Simulation summary

Compound, Symmetry, Theory, Remark, Bulk-to-shear modulus ratio, Longitudinal wave velocity [km s⁻¹], Transverse sound velocity [km s⁻¹], Mean sound velocity vm [km s⁻¹], θD [K], Minimum phonon thermal conductivity [W/(m·K)]
Co2MgMn2O8, Imm2, r2SCAN+U, -, 2.17, 7.35, 3.93, 4.39, 603, 1.8
ScMgRh2, P4/mmm, DFT (r2SCAN), "metallic, and in good metals electrons carry most of the heat", 2.07, 5.56, 3.01, 3.36, 401, 1.0